formula, symmetry, method, result
InGaN2, Pmn21, GFN1-xTB (tight binding), conventional cell volume 119.2 Å³; number of formula units Z 2; volume per atom 14.90 Å³
Mg2GaAsN4, "Pmn2_1, orthorhombic", HSE06, conventional cell volume (16 atoms) 187.7 Å³; volume per atom 11.73 Å³
CsMg3CdAs3, Pmm2, r²SCAN+D3(BJ), conventional cell volume 212.0 Å³; number of atoms in the cell 8; volume per atom 26.50 Å³
B2 CoFe, -, PBE, conventional cell volume (2 atoms) 23.15 Å³